Q: What does r2SCAN give for Al5C3N (space group P63mc)?
A: The electrons per atom (filled shells, Al 3p) is 1.2, the band centre from the valence band top (filled shells, Al 3p) is -5.30 eV, the electrons per atom (filled shells, C 2p) is 3.9, the band centre from the valence band top (filled shells, C 2p) is -3.16 eV, the electrons per atom (filled shells, N 2p) is 4.5 and the band centre from the valence band top (filled shells, N 2p) is -4.51 eV.

Q: What does r2SCAN give for Ca$_2$YMg$_6$ (space group P6/mmm, no. 191)?
A: The electrons per atom (filled shells, Y 4d) is 2.6 and the band centre from the Fermi level (filled shells, Y 4d) is -1.15 eV.

Q: What does r²SCAN+rVV10 give for C$_9$H$_{14}$O$_5$ (space group P2$_1$, no. 4)?
A: The electrons per atom (filled shells, C 2p) is 2.7, the band centre from the valence band top (filled shells, C 2p) is -4.79 eV, the electrons per atom (filled shells, H 1s) is 0.7, the band centre from the valence band top (filled shells, H 1s) is -4.80 eV, the electrons per atom (filled shells, O 2p) is 4.5 and the band centre from the valence band top (filled shells, O 2p) is -3.67 eV.

Q: What does r2SCAN give for CoInSb (space group F$\bar{4}$3m, no. 216)?
A: The electrons per atom (filled shells, Co 3d) is 8.1, the band centre from the Fermi level (filled shells, Co 3d) is -1.36 eV, the electrons per atom (filled shells, In 5s) is 1.2, the band centre from the Fermi level (filled shells, In 5s) is -5.80 eV, the electrons per atom (filled shells, In 5p) is 2.0 and the electrons per atom (filled shells, Sb 5s) is 1.5.

Q: What does r²SCAN+rVV10 give for Ag$_5$PTe$_2$Se$_4$ (space group Amm2, no. 38)?
A: The electrons per atom (filled shells, Ag 4d) is 9.8, the band centre from the Fermi level (filled shells, Ag 4d) is -4.25 eV, the electrons per atom (filled shells, P 3p) is 3.0, the electrons per atom (filled shells, Te 5s) is 1.9, the band centre from the Fermi level (filled shells, Te 5s) is -11.58 eV and the electrons per atom (filled shells, Te 5p) is 4.5.

Q: What does r2SCAN give for PtAg$_4$Zn$_5$ (space group P4/mmm, no. 123)?
A: The electrons per atom (filled shells, Pt 5d) is 9.3, the band centre from the Fermi level (filled shells, Pt 5d) is -3.76 eV, the electrons per atom (filled shells, Ag 4d) is 9.9, the band centre from the Fermi level (filled shells, Ag 4d) is -5.45 eV, the electrons per atom (filled shells, Zn 3d) is 10 and the band centre from the Fermi level (filled shells, Zn 3d) is -7.84 eV.

Task: estimate the r²SCAN+rVV10 result for C11H7Co2N3O7 (space group P-1).
Answer: electrons per atom (filled shells, Co 3d) 7.2, band centre from the valence band top (filled shells, Co 3d) -1.98 eV, electrons per atom (filled shells, C 2p) 2.3, band centre from the valence band top (filled shells, C 2p) -5.93 eV, electrons per atom (filled shells, O 2p) 4.8 and band centre from the valence band top (filled shells, O 2p) -4.94 eV

Task: estimate the r²SCAN+rVV10 result for Ag2CuSnSe3S (space group Cm).
Answer: electrons per atom (filled shells, Ag 4d) 9.8, band centre from the Fermi level (filled shells, Ag 4d) -3.69 eV, electrons per atom (filled shells, Cu 3d) 9.6, band centre from the Fermi level (filled shells, Cu 3d) -2.11 eV, electrons per atom (filled shells, Sn 5s) 1.3 and band centre from the Fermi level (filled shells, Sn 5s) -8.32 eV

Q: What does r2SCAN give for HgCd3F8 (space group Pm-3m)?
A: The electrons per atom (filled shells, Hg 5d) is 9.9, the band centre from the valence band top (filled shells, Hg 5d) is -3.15 eV, the electrons per atom (filled shells, Cd 4d) is 10, the band centre from the valence band top (filled shells, Cd 4d) is -4.96 eV, the electrons per atom (filled shells, F 2p) is 5.8 and the band centre from the valence band top (filled shells, F 2p) is -2.02 eV.

Task: estimate the r²SCAN+rVV10 result for SbCl$_3$F$_2$ (space group I4, no. 79).
Answer: electrons per atom (filled shells, Sb 5s) 1.0, band centre from the valence band top (filled shells, Sb 5s) -9.74 eV, electrons per atom (filled shells, Sb 5p) 1.2, band centre from the valence band top (filled shells, Sb 5p) -4.27 eV, electrons per atom (filled shells, Cl 3p) 5.3 and band centre from the valence band top (filled shells, Cl 3p) -1.17 eV

Task: estimate the r2SCAN result for RhCu$_6$ (space group R$\bar{3}$m, no. 166).
Answer: electrons per atom (filled shells, Rh 4d) 8.7, band centre from the Fermi level (filled shells, Rh 4d) -2.26 eV, electrons per atom (filled shells, Cu 3d) 9.8 and band centre from the Fermi level (filled shells, Cu 3d) -2.80 eV

Q: What does r²SCAN+rVV10 give for Bi$_4$As$_2$Se$_3$ (space group P$\bar{3}$m1, no. 164)?
A: The electrons per atom (filled shells, Bi 6s) is 1.9, the band centre from the valence band top (filled shells, Bi 6s) is -10.56 eV, the electrons per atom (filled shells, Bi 6p) is 2.5, the electrons per atom (filled shells, As 4s) is 1.7, the band centre from the valence band top (filled shells, As 4s) is -10.26 eV and the electrons per atom (filled shells, As 4p) is 3.8.

Task: estimate the r2SCAN result for Ca$_2$TiPt$_7$P$_3$ (space group I$\bar{4}$m2, no. 119).
Answer: electrons per atom (filled shells, Ti 3d) 2.7, band centre from the Fermi level (filled shells, Ti 3d) -3.41 eV, electrons per atom (filled shells, Pt 5d) 8.9, band centre from the Fermi level (filled shells, Pt 5d) -4.20 eV, electrons per atom (filled shells, P 3p) 3.9 and band centre from the Fermi level (filled shells, P 3p) -5.00 eV

Q: What does r2SCAN give for Zn3GaAl (space group C2/m)?
A: The electrons per atom (filled shells, Al 3p) is 2.8 and the band centre from the Fermi level (filled shells, Al 3p) is -4.06 eV.

Task: estimate the r²SCAN+rVV10 result for BaSrPdAl (space group R3m).
Answer: electrons per atom (filled shells, Ba 5p) 6.0, band centre from the Fermi level (filled shells, Ba 5p) -14.24 eV, electrons per atom (filled shells, Pd 4d) 9.5, band centre from the Fermi level (filled shells, Pd 4d) -3.31 eV, electrons per atom (filled shells, Al 3p) 2.5 and band centre from the Fermi level (filled shells, Al 3p) -1.97 eV

Q: What does r2SCAN give for CaY4Se5 (space group I4/m)?
A: The electrons per atom (filled shells, Y 4d) is 2.2, the electrons per atom (filled shells, Se 4p) is 4.7 and the band centre from the Fermi level (filled shells, Se 4p) is -5.17 eV.

Task: estimate the r2SCAN result for La$_3$Ag$_2$In (space group P4/mmm, no. 123).
Answer: electrons per atom (filled shells, In 5s) 1.2, band centre from the Fermi level (filled shells, In 5s) -5.35 eV, electrons per atom (filled shells, In 5p) 2.0 and band centre from the Fermi level (filled shells, In 5p) -1.46 eV

Q: What does r²SCAN+rVV10 give for Zr$_2$I$_3$Br$_3$ (space group P$\bar{6}$2m, no. 189)?
A: The electrons per atom (filled shells, Zr 4d) is 2.8, the electrons per atom (filled shells, I 5p) is 5.2, the band centre from the valence band top (filled shells, I 5p) is -3.75 eV, the electrons per atom (filled shells, Br 4p) is 5.3 and the band centre from the valence band top (filled shells, Br 4p) is -4.80 eV.

Task: estimate the r2SCAN result for La$_4$B$_3$C$_4$ (space group P2/m, no. 10).
Answer: electrons per atom (filled shells, La 5d) 1.8, electrons per atom (filled shells, La 4f) 0.2, band centre from the Fermi level (filled shells, La 4f) -2.14 eV, electrons per atom (filled shells, B 2p) 2.3, electrons per atom (filled shells, C 2p) 3.3 and band centre from the Fermi level (filled shells, C 2p) -2.92 eV

Task: estimate the r2SCAN result for Ir$_2$CoGa (space group Fm$\bar{3}$m, no. 225).
Answer: electrons per atom (filled shells, Ga 4p) 2.4 and band centre from the Fermi level (filled shells, Ga 4p) -4.63 eV

Task: estimate the r2SCAN result for AgMoAsO6 (space group P-31c).
Answer: electrons per atom (filled shells, Ag 4d) 9.8, band centre from the valence band top (filled shells, Ag 4d) -1.39 eV, electrons per atom (filled shells, Mo 4d) 3.3, band centre from the valence band top (filled shells, Mo 4d) -5.47 eV, electrons per atom (filled shells, As 4s) 0.6 and band centre from the valence band top (filled shells, As 4s) -10.44 eV

Task: estimate the r2SCAN result for La$_6$FeAu$_2$ (space group P2$_1$/c, no. 14).
Answer: electrons per atom (filled shells, La 5d) 2.2, band centre from the Fermi level (filled shells, La 5d) -1.40 eV, electrons per atom (filled shells, La 4f) 0.2, band centre from the Fermi level (filled shells, La 4f) -1.32 eV, electrons per atom (filled shells, Fe 3d) 7.0 and band centre from the Fermi level (filled shells, Fe 3d) -1.57 eV

Q: What does r²SCAN+U give for K2CdNp3O12 (space group P-1)?
A: The electrons per atom (filled shells, Np 5f) is 3.5, the band centre from the valence band top (filled shells, Np 5f) is -1.89 eV, the electrons per atom (filled shells, O 2p) is 4.5 and the band centre from the valence band top (filled shells, O 2p) is -2.32 eV.

Task: estimate the r²SCAN+U result for Li$_2$MnIrO$_6$ (space group C2, no. 5).
Answer: electrons per atom (filled shells, Mn 3d) 4.8, band centre from the valence band top (filled shells, Mn 3d) -4.37 eV, electrons per atom (filled shells, Ir 5d) 6.1, band centre from the valence band top (filled shells, Ir 5d) -5.03 eV, electrons per atom (filled shells, O 2p) 4.9 and band centre from the valence band top (filled shells, O 2p) -3.36 eV

Task: estimate the r2SCAN result for Sc2Fe2Ga (space group Immm).
Answer: electrons per atom (filled shells, Sc 3d) 1.9, band centre from the Fermi level (filled shells, Sc 3d) -1.76 eV, electrons per atom (filled shells, Fe 3d) 6.8, band centre from the Fermi level (filled shells, Fe 3d) -2.16 eV, electrons per atom (filled shells, Ga 4s) 1.3 and band centre from the Fermi level (filled shells, Ga 4s) -7.03 eV

Q: What does r2SCAN give for EuTl$_2$ (space group P6$_3$/mmc, no. 194)?
A: The electrons per atom (filled shells, Tl 6p) is 1.9 and the band centre from the Fermi level (filled shells, Tl 6p) is -2.54 eV.

Task: estimate the r2SCAN result for YCoNiP$_2$ (space group I$\bar{4}$m2, no. 119).
Answer: electrons per atom (filled shells, Y 4d) 2.4, band centre from the Fermi level (filled shells, Y 4d) -3.90 eV, electrons per atom (filled shells, Co 3d) 7.9, band centre from the Fermi level (filled shells, Co 3d) -2.60 eV, electrons per atom (filled shells, Ni 3d) 8.9 and band centre from the Fermi level (filled shells, Ni 3d) -2.94 eV

Q: What does r2SCAN give for MgPt$_5$Zn$_2$ (space group I4/mmm, no. 139)?
A: The electrons per atom (filled shells, Pt 5d) is 9.2, the band centre from the Fermi level (filled shells, Pt 5d) is -3.21 eV, the electrons per atom (filled shells, Zn 3d) is 10 and the band centre from the Fermi level (filled shells, Zn 3d) is -7.39 eV.

Task: estimate the r²SCAN+rVV10 result for TlCeS2 (space group R-3m).
Answer: electrons per atom (filled shells, Tl 6s) 1.9, band centre from the valence band top (filled shells, Tl 6s) -5.29 eV, electrons per atom (filled shells, Tl 6p) 0.9, electrons per atom (filled shells, Ce 5d) 1.7, electrons per atom (filled shells, Ce 4f) 1.2 and band centre from the valence band top (filled shells, Ce 4f) -0.32 eV

Q: What does r2SCAN give for HfTiZn3 (space group Cmcm)?
A: The electrons per atom (filled shells, Hf 5d) is 3.7, the band centre from the Fermi level (filled shells, Hf 5d) is -2.03 eV, the electrons per atom (filled shells, Ti 3d) is 3.1, the band centre from the Fermi level (filled shells, Ti 3d) is -1.18 eV, the electrons per atom (filled shells, Zn 3d) is 9.9 and the band centre from the Fermi level (filled shells, Zn 3d) is -7.29 eV.

Task: estimate the r²SCAN+rVV10 result for Tl$_3$RuBr$_7$ (space group P1, no. 1).
Answer: electrons per atom (filled shells, Tl 6s) 1.9, band centre from the valence band top (filled shells, Tl 6s) -4.07 eV, electrons per atom (filled shells, Tl 6p) 0.8, electrons per atom (filled shells, Ru 4d) 6.5, band centre from the valence band top (filled shells, Ru 4d) -3.06 eV and electrons per atom (filled shells, Br 4p) 5.3

Q: What does r2SCAN give for Ca$_5$La (space group P4/mmm, no. 123)?
A: The electrons per atom (filled shells, La 5d) is 2.7, the band centre from the Fermi level (filled shells, La 5d) is -0.73 eV, the electrons per atom (filled shells, La 4f) is 0.1 and the band centre from the Fermi level (filled shells, La 4f) is -0.39 eV.